* La<sub>3</sub>Sn (I4/mmm): r²SCAN cell volume 257.4 Å³, number of formula units Z 2
* SnSi2O6 (C2): rigid-ion Morse (force field) (remark: doubtful: it relaxed to a cell whose proportions differ from the given one's by over 8%) cell volume V 266.9 Å³, number of formula units Z 2
* MgCu<sub>3</sub>Ga<sub>2</sub> (P6<sub>3</sub>/mmc): r²SCAN volume of the unit cell (Z = 2) 169.6 Å³
* orthorhombic Ca<sub>2</sub>Si (Pnma): r2SCAN+rVV10 unit-cell volume 327.0 Å³, number of atoms in the cell 12
* SbPOCl<sub>8</sub> (Pnma): PET-OMat-S+D3(BJ) (machine-learned potential) volume of the conventional unit cell 1169 Å³, number of atoms in the cell 44
* YZrC<sub>2</sub> (P4/mmm): OFR2 unit cell volume (4 atoms) 57.07 Å³
* Ta<sub>2</sub>Ni (Fmmm): vdW-DF3-opt1 cell volume V (Z = 4) 182.4 Å³, volume per atom 15.20 Å³
* CaAgMg<sub>28</sub>Cr<sub>2</sub>O<sub>32</sub> (Fmm2): HSE06 volume of the unit cell (Z = 4) 2470 Å³
* CoPtSi<sub>4</sub> (R-3m): PET-OMat-S (machine-learned potential) cell volume (hexagonal axes) 522.7 Å³, number of formula units Z 6
* Sn<sub>2</sub>Si<sub>3</sub> (R-3m): LDA unit-cell volume (hexagonal axes) 736.2 Å³, number of formula units Z 6, volume per atom 24.54 Å³
* Cu<sub>3</sub>AgTiTe<sub>4</sub> (I222): r²SCAN volume of the unit cell (Z = 2) 449.2 Å³
* Ti2TaMo6 (C2/m): PBEsol cell volume (Z = 2) 280.7 Å³
* NbW<sub>2</sub>S<sub>3</sub>Te<sub>3</sub> (Cm): rVV10 unit-cell volume (Z = 2) 423.4 Å³
* V<sub>2</sub>ZrS<sub>5</sub>Te (P3m1): r2SCAN+rVV10 volume of the unit cell (9 atoms) 185.5 Å³
* ScGa<sub>2</sub>N<sub>3</sub> (Immm): PBEsol volume of the unit cell (12 atoms) 120.7 Å³
* PtPd<sub>5</sub>P (P4/mmm): r²SCAN unit-cell volume 105.5 Å³, number of atoms in the cell 7